Computed values

Formula; Symmetry; Functional; Result
In2S3; Fddd; r2SCAN meta-GGA; "shear modulus μ 31 GPa; elastic modulus 77 GPa"
C22H26CdN8O6; P-1; r²SCAN+rVV10; "shear modulus μ 5.7 GPa; elastic modulus 15.4 GPa; Poisson coefficient 0.36; crystal density 1.79 g/cm³; bulk modulus of elasticity 17.6 GPa; universal anisotropy factor AU 5.8"